Calculated properties

When Zn5S2SeTe2 (I-4m2) is calculated with Stillinger-Weber (force field), the conventional cell volume (20 atoms) is 479.9 Å³. When AgZrSiAs (P4/nmm) is calculated with SevenNet-l3i5 (machine-learned potential), the conventional cell volume is 143.9 Å³ and the number of atoms in the cell is 8. When CdBa₂B₂O₆ (R3̄m) is calculated with DFT-PBEsol, the conventional cell volume (hexagonal axes, Z = 3) is 441.2 Å³. When Mo₂Br₈Cl (C2/m) is calculated with r2SCAN+U+rVV10, the conventional cell volume is 741.0 Å³, the number of atoms in the cell is 22 and the volume per atom is 33.68 Å³. We ran DFT-r2SCAN on Sn₂Ta (Fddd) and found that its conventional cell volume (48 atoms) is 1073 Å³. We ran r2SCAN+U on MoWGaO₆ (Pc) and found that its conventional cell volume (18 atoms) is 197.1 Å³. When Sc₈AsP₅Se₂ (Immm) is calculated with DFT-r2SCAN, the conventional cell volume (Z = 2) is 619.4 Å³ and the volume per atom is 19.36 Å³. When Ga2AlTe4 (Fmm2) is calculated with PET-OMat-S (machine-learned potential), the conventional cell volume (28 atoms) is 935.5 Å³. When cubic VPbO₃ is calculated with DFT-r2SCAN, the conventional cell volume (Z = 1) is 58.33 Å³. When Li2Ba2SbBi (P-6m2) is calculated with optB88-vdW, the conventional cell volume (Z = 1) is 195.7 Å³. When Si₂GeO₆ (C222) is calculated with rigid-ion Morse (force field), the conventional cell volume (18 atoms) is 268.0 Å³. We ran DFT-r2SCAN on Ti₄GeSb₂ (I4/mcm) and found that its conventional cell volume (28 atoms) is 532.6 Å³. When FeRb₅P₂ (P6₃/mmc) is calculated with DFT-PBE, the conventional cell volume (16 atoms) is 602.1 Å³ and the volume per atom is 37.63 Å³. We ran DFT-r2SCAN on CdPb₅S₆ (P3̄m1) and found that its conventional cell volume (Z = 1) is 305.9 Å³. We ran HSE06+D3(BJ) on CuC₂N₂Te₂ (P1̄) and found that its conventional cell volume (Z = 1) is 138.0 Å³. We ran DFT-r2SCAN on Ti3MnFe4Co4AlSi3 (P4/mmm) and found that its conventional cell volume (Z = 1) is 182.2 Å³. We ran DFT-PBEsol on NaKC₂ (Pnma) and found that its conventional cell volume is 301.2 Å³ and its number of formula units Z is 4. When Ta₂AcLaO₈ (I4̄) is calculated with DFT-r2SCAN, the conventional cell volume is 353.3 Å³ and the number of formula units Z is 2. We ran MACE-MPA-0 (machine-learned potential) on NiTaGe (P6̄m2) and found that its conventional cell volume is 42.59 Å³ and its number of atoms in the cell is 3. We ran DFT-HSE06 on Mn2Ni4PtPd (Pmmm) (remark: doubtful: it relaxed to a cell whose proportions differ from the given one's by over 8%) and found that its conventional cell volume is 106.8 Å³, its number of formula units Z is 1 and its volume per atom is 13.35 Å³. When In2AlPAs2 (Cm) is calculated with DFT-PBE, the conventional cell volume (12 atoms) is 318.5 Å³. We ran PBE+D3(BJ) on rhombohedral Sb₂Se₃ and found that its conventional cell volume (hexagonal axes) is 394.2 Å³ and its number of atoms in the cell is 15. We ran DFT-r2SCAN on Zr₃Mn₂S₈ (C2/m) and found that its conventional cell volume is 565.5 Å³ and its number of formula units Z is 2. We ran DFT-PBEsol on Ni₇Mn₅ (Cmmm) (remark: doubtful) and found that its conventional cell volume (Z = 2) is 258.4 Å³ and its volume per atom is 10.77 Å³. When WZr₃N₄ (P6̄m2) is calculated with PET-OMAD-S (machine-learned potential), the conventional cell volume is 89.77 Å³ and the number of formula units Z is 1. When Ga₄TeSe₃ (P3m1) is calculated with PBE+D3(BJ), the conventional cell volume is 206.9 Å³, the number of formula units Z is 1 and the volume per atom is 25.87 Å³. We ran DFT-PBEsol on SnSrO₃ (Imma) and found that its conventional cell volume (20 atoms) is 265.9 Å³ and its volume per atom is 13.29 Å³. We ran PET-OMAD-S (machine-learned potential) on Zn₅Pt₅Sr₂ (Amm2) and found that its conventional cell volume (Z = 2) is 428.4 Å³. When TiFeO₃ (Cc) is calculated with r2SCAN+U, the conventional cell volume is 210.8 Å³, the number of atoms in the cell is 20 and the volume per atom is 10.54 Å³. We ran PET-OMat-S (machine-learned potential) on Y2MnS4 (Fd-3m) and found that its conventional cell volume (56 atoms) is 1363 Å³ and its volume per atom is 24.35 Å³. When InAl2Sb3 (P3m1) is calculated with DFT-r2SCAN, the conventional cell volume (Z = 1) is 188.1 Å³. We ran DFT-PBE on In (I4/mmm) and found that its conventional cell volume is 54.99 Å³ and its number of atoms in the cell is 2.